Computed values

Task: estimate the r2SCAN+rVV10 result for triclinic C<sub>9</sub>H<sub>10</sub>N<sub>4</sub>O<sub>2</sub>S (P-1).
Answer: E<sub>form</sub> -0.07 eV per atom

Task: estimate the r2SCAN result for Ba7Sn(BO3)6 (R-3).
Answer: elastic shear modulus 30.7 GPa, Young's modulus E 80.2 GPa, negative ratio of transverse to axial strain 0.30, ρ 4.99 g/cm^3, bulk modulus B 66.1 GPa and universal anisotropy index A^U 0.21